Computed values

* LaHfSiB3O10 (space group Pc): hybrid DFT (HSE06) magnetic moment per formula unit 0.00 μB
* CaAgBi (space group P63mc): r2SCAN+rVV10 net magnetisation 0.00 μB per formula unit
* Sr4Ti4O11 (space group Amm2): hybrid DFT (HSE06) magnetic moment 1.75 μB per formula unit
* LaBCrO5 (space group P31): PBE+U (remark: another spin order may be lower) total spin moment 2.0 μB per formula unit
* Cu7Mn2O8 (space group C2/m): DFT (r2SCAN) net magnetic moment 5.00 μB per formula unit
* CdAu2GeSe2S2 (space group C2): r2SCAN+rVV10 total spin moment 0.00 μB per formula unit
* Na9Li16Lu6Ir5 (space group P4mm): DFT (r2SCAN) (remark: the magnetic order is undecided) net magnetic moment 0.19 μB per formula unit
* L21 TaCo2Al: hybrid DFT (HSE06) net magnetic moment 2.0 μB per formula unit
* LaYAg2Te4 (space group P-3m1): r2SCAN+rVV10 magnetic moment 0.00 μB/formula unit
* Mn2SbN3 (space group Cmc21): DFT (r2SCAN) magnetic moment per formula unit 0.00 μB
* HgAl2Se4 (space group Fd-3m): DFT (r2SCAN) net magnetic moment 0.00 μB/formula unit
* PbFeZr(PO4)3 (space group R3c): r2SCAN+U magnetic moment 0.00 μB/formula unit
* CaBe2P2 (space group P-3m1): r2SCAN+rVV10 net magnetic moment 0.00 μB/formula unit
* Cs2W2O7 (space group C2/c): DFT (r2SCAN) magnetic moment 0.00 μB per formula unit
* Zr2NiAl3 (space group P63/mmc): DFT (r2SCAN) net magnetic moment per f.u. 1.70 Bohr magnetons
* Ba4NiSbO8 (space group Cmmm): r2SCAN+U total magnetic moment 0.00 μB per formula unit
* Nb3Se2S4 (space group P42/n): DFT (r2SCAN) magnetic moment per formula unit 0.00 μB
* C14H10Cl4Fe2N8 (space group P21/c): r2SCAN+rVV10 total magnetic moment 0.00 μB per formula unit
* La5Ru4As4O6 (space group I4/mmm): DFT (r2SCAN) total spin moment per formula unit 0.00 μB
* NaDyO2 (space group I41/amd): r2SCAN+rVV10 (remark: 4f moments left out) net magnetic moment 0.00 μB per formula unit
* Ti3Rh2IrGa3 (space group P-62m): DFT (r2SCAN) net magnetic moment 0.52 μB/formula unit
* BaMn3Se4 (space group P-43m): DFT (r2SCAN) net moment per formula unit 0.00 μB
* SmSbTe (space group P4/nmm): r2SCAN+rVV10 (remark: 4f moments left out) total spin moment per formula unit 0.00 μB
* rutile-type CoF2: v2-sregTM (remark: other calculations of this phase find no net moment) total magnetic moment per formula unit 3.0 μB